First-principles data

Ni₂Si₃ (space group Pnma) by DFT (r2SCAN) => unit cell volume (Z = 4) 258.4 Å³
B2CV6 (space group R-3) by DFT (r2SCAN) => conventional cell volume (hexagonal axes, Z = 3) 301.4 Å³